DFT results

r2SCAN + spin-orbit coupling run on FeSi-type RhSn (remark: The undoped crystal's own electrons and holes change the coefficient by 10 μV/K or more up to 10²¹ per cm³ at 300 K, up to 10²¹ at 600 K and up to 10²¹ at 900 K, and the second set's often at heavier doping and lower temperature too. Those values hang on the overlap, and on giving electrons and holes the same relaxation time. HSE06 gives these bands no gap) finished: 300 K thermoelectric power (TEP) without doping = 31 μV/K, 600 K thermoelectric power (TEP) without doping = 39 μV/K, 900 K thermoelectric power (TEP) without doping = 30 μV/K
r2SCAN + spin-orbit coupling run on ordered Sn0.25Ge0.75Te in Pmn2_1 (remark: The undoped crystal's own electrons and holes change the coefficient by 10 μV/K or more up to 10¹⁸ per cm³ at 600 K and up to 10¹⁹ at 900 K, and the second set's often at heavier doping and lower temperature too. Those values hang on the gap, and on giving electrons and holes the same relaxation time. r2SCAN usually makes a gap too narrow. HSE06 gives these bands a gap of 0.64 eV) finished: Seebeck coefficient S_a of the undoped material at 300 K = 295 μV/K, Seebeck coefficient S_a of the undoped material at 600 K = 210 μV/K, Seebeck coefficient S_a of the undoped material at 900 K = 149 μV/K, intrinsic Seebeck coefficient along the b axis at 300 K = 426 μV/K, intrinsic Seebeck coefficient along the b axis at 600 K = 218 μV/K, intrinsic Seebeck coefficient along the b axis at 900 K = 111 μV/K
r2SCAN + spin-orbit coupling run on La2Bi4O9 in C2 finished: thermopower S (undoped, best-conducting direction, 900 K) = -69 μV/K, undoped Seebeck coefficient along the second-best conducting direction at 900 K = -939 μV/K, undoped Seebeck coefficient along the third-best conducting direction at 900 K = -1110 μV/K
r2SCAN + spin-orbit coupling run on Cd2As3I in C2/c (remark: The undoped crystal's own electrons and holes change the coefficient by 10 μV/K or more up to 10¹⁸ per cm³ at 900 K, and the second set's often at heavier doping and lower temperature too. Those values hang on the gap, and on giving electrons and holes the same relaxation time. r2SCAN usually makes a gap too narrow. HSE06 gives these bands a gap of 1.44 eV) finished: 600 K thermoelectric power (TEP) without doping = -518 μV/K, 900 K thermoelectric power (TEP) without doping = -394 μV/K
HSE06 + spin-orbit coupling run on As5Te7I in Cm finished: undoped Seebeck coefficient along the third-best conducting direction at 300 K = -360 μV/K, undoped Seebeck coefficient along the third-best conducting direction at 600 K = -138 μV/K, undoped Seebeck coefficient along the third-best conducting direction at 900 K = -122 μV/K
r2SCAN + spin-orbit coupling run on ordered Cd0.2Zn0.8O in I-4m2 (remark: The undoped crystal's own electrons and holes change the coefficient by 10 μV/K or more up to 10¹⁸ per cm³ at 600 K and up to 10¹⁹ at 900 K, and the second set's often at heavier doping and lower temperature too. Those values, of which some even have their sign reversed, hang on the gap, and on giving electrons and holes the same relaxation time. r2SCAN usually makes a gap too narrow. HSE06 gives these bands a gap of 1.88 eV) finished: 600 K thermoelectric power (TEP) without doping = -488 μV/K, 900 K thermoelectric power (TEP) without doping = -317 μV/K
r2SCAN + spin-orbit coupling run on Sn3S4 in C2/m (remark: The undoped crystal's own electrons and holes change the coefficient by 10 μV/K or more up to 10¹⁸ per cm³ at 600 K and up to 10¹⁹ at 900 K, and the second set's often at heavier doping and lower temperature too. Those values, of which some even have their sign reversed, hang on the gap, and on giving electrons and holes the same relaxation time. r2SCAN usually makes a gap too narrow. HSE06 gives these bands a gap of 0.73 eV) finished: thermopower S (undoped, best-conducting direction, 300 K) = -225 μV/K, thermopower S (undoped, best-conducting direction, 600 K) = -168 μV/K, thermopower S (undoped, best-conducting direction, 900 K) = -139 μV/K, undoped Seebeck coefficient along the second-best conducting direction at 300 K = -308 μV/K, undoped Seebeck coefficient along the second-best conducting direction at 600 K = -128 μV/K, undoped Seebeck coefficient along the second-best conducting direction at 900 K = -74 μV/K
r2SCAN + spin-orbit coupling run on AgVF6 in P4_2/mcm (remark: The undoped crystal's own electrons and holes change the coefficient by 10 μV/K or more up to 10¹⁹ per cm³ at 900 K, and the second set's often at heavier doping and lower temperature too. Those values hang on the gap, and on giving electrons and holes the same relaxation time. r2SCAN usually makes a gap too narrow. HSE06 gives these bands a gap of 2.40 eV; The holes are so heavy that they may hop rather than move in bands, which the calculation assumes) finished: Seebeck coefficient S_a of the undoped material at 600 K = 891 μV/K, Seebeck coefficient S_a of the undoped material at 900 K = 585 μV/K, thermopower S (undoped, c direction, 600 K) = 676 μV/K, thermopower S (undoped, c direction, 900 K) = 458 μV/K
HSE06 + spin-orbit coupling run on BeCdSn2As4 in I-42m finished: 300 K thermoelectric power (TEP) without doping = -564 μV/K, 600 K thermoelectric power (TEP) without doping = -335 μV/K, 900 K thermoelectric power (TEP) without doping = -233 μV/K
HSE06 + spin-orbit coupling run on hexagonal Na3P in P6_3/mmc finished: 600 K thermoelectric power (TEP) without doping = -761 μV/K, 900 K thermoelectric power (TEP) without doping = -487 μV/K
r2SCAN + spin-orbit coupling run on Li2MgPb in Fm-3m (remark: The undoped crystal's own electrons and holes change the coefficient by 10 μV/K or more up to 10²¹ per cm³ at 300 K, up to 10²¹ at 600 K and up to 10²¹ at 900 K, and the second set's often at heavier doping and lower temperature too. Those values hang on the overlap, and on giving electrons and holes the same relaxation time. r2SCAN can close a real gap. HSE06 gives these bands no gap) finished: 300 K thermoelectric power (TEP) without doping = 2 μV/K, 600 K thermoelectric power (TEP) without doping = 3 μV/K, 900 K thermoelectric power (TEP) without doping = 4 μV/K
r2SCAN + spin-orbit coupling run on CaRh2O4 in Pnma (remark: The undoped crystal's own electrons and holes change the coefficient by 10 μV/K or more up to 10¹⁹ per cm³ at 900 K, and the second set's often at heavier doping and lower temperature too. Those values, of which some even have their sign reversed, hang on the gap, and on giving electrons and holes the same relaxation time. r2SCAN usually makes a gap too narrow. HSE06 gives these bands a gap of 2.76 eV; The holes are so heavy that they may hop rather than move in bands, which the calculation assumes) finished: 900 K thermoelectric power (TEP) without doping = -612 μV/K